Formula; Space group; Method; Result
Y₂Pt₃CuGa₄; P4̄m2, No. 115; r²SCAN; "nearest neighbours (Pt–Ga) 2.45 Å; nearest neighbours (Cu–Ga) 2.48 Å; nearest neighbours (Y–Pt) 3.14 Å"
CoNi₂Cu; R3̄m, No. 166; r²SCAN; "electrons per atom (filled shells, Co 3d) 7.7; band centre from the Fermi level (filled shells, Co 3d) -3.01 eV; electrons per atom (filled shells, Ni 3d) 8.8; band centre from the Fermi level (filled shells, Ni 3d) -2.23 eV; electrons per atom (filled shells, Cu 3d) 9.8; band centre from the Fermi level (filled shells, Cu 3d) -3.12 eV"
Mg(SH)I; P63mc; HSE; "calculated least direct gap 4.41 eV; calculated band gap with spin-orbit coupling 3.93 eV; calculated least direct gap with spin-orbit coupling 4.03 eV"
LaCuSnS₃; Cmcm, No. 63; r²SCAN; "hole mass (along b) 0.78 m_e; hole mass (along a) 0.95 m_e; hole mass (along c) 3.1 m_e"